{"formula": "Ta4Sr3O12", "sg": "Im-3", "xc": "Boltzmann equation in r²SCAN", "relative coherence contribution to the lattice thermal conductivity at 300 K (BTE, r2SCAN) [%]": 11.42, "mean relative phonon linewidth at 300 K (BTE, r2SCAN) [%]": 1.89}
{"formula": "RbF·H2O", "sg": "Cm", "xc": "DFT-HSE06", "calculated band gap E_g [eV]": 7.4}
{"formula": "Co7Al11Ge", "sg": "P1", "case": "middle pair", "xc": "DFT (LDA)", "N(E) within ~0.4 eV of E_F [states/eV per atom]": 0.542}
{"formula": "Sn3Bi2Te6 (0001) surface", "sg": "R-3m", "case": "top layer Te, then Bi", "xc": "r²SCAN+rVV10", "E_cleav [meV/Å²]": 19.3, "mean in-plane tensile surface stress [N/m]": 0.1}
{"formula": "FrAuCu2S2", "sg": "C2/m", "xc": "DFT-PBEsol", "E_f [eV per atom]": -0.5}
{"formula": "Ga2BaSe4", "sg": "Cccm", "case": "vanadium on the Ga site, defect formation energy minimized over growth conditions", "xc": "r²SCAN+rVV10 with HSE06 band edges", "E_f(q = +2, E_F = E_VBM) [eV]": -0.11, "E_f(q = +1, E_F = E_VBM) [eV]": -0.25, "E_f(q = 0, E_F = E_VBM) [eV]": 0.58, "E_f(q = -1, E_F = E_VBM) [eV]": 3.07}
{"formula": "hexagonal delafossite CuScO2", "experiment": "CuScO2 (phase not stated): optical gap 3.3 eV", "xc": "DFT-HSE06", "calculated band gap E_g [eV]": 3.7}
{"formula": "Y2LiNCl2", "sg": "P63/mmc", "xc": "DFT-PBEsol", "E_f [eV per atom]": -1.7}
{"formula": "FeCu2YSr2O7", "sg": "Ima2", "xc": "r²SCAN+U", "single-crystal elastic constant C44 [GPa]": 68.8, "single-crystal elastic constant C55 [GPa]": 50.9, "single-crystal elastic constant C66 [GPa]": 53.0}
{"formula": "GaAgSr4", "sg": "C2/c", "xc": "DFT-r2SCAN", "average QTAIM atomic volume of Sr [Å3]": 29.5, "average QTAIM atomic volume of Ag [Å3]": 51.6, "average QTAIM atomic volume of Ga [Å3]": 65.0}
{"formula": "ZnBeGe2As4", "sg": "I-4", "case": "Li on the Zn site (Li_{Zn}), defect formation energy minimized over growth conditions", "xc": "r²SCAN with HSE06 band edges", "E_f(q = 0, E_F = E_VBM) [eV]": 0.94, "E_f(q = -1, E_F = E_VBM) [eV]": 0.96}
{"formula": "Lu2O", "sg": "P-3m1", "xc": "WC", "N(E) within ~0.2 eV of E_F [states/eV per atom]": 1.004, "mean Fermi velocity ⟨v_F⟩ [10⁵ m/s]": 3.047}